Crystal & Space group & Functional & RI & Birefringence \\
\hline
langasite-type BNGS & - & r²SCAN, of the electrons alone, at long wavelengths & 1.839 & 0.057 \\
tetragonal KNa2O4P & No. 121 & r²SCAN, of the electrons alone, at long wavelengths & 1.516 & 0.012 \\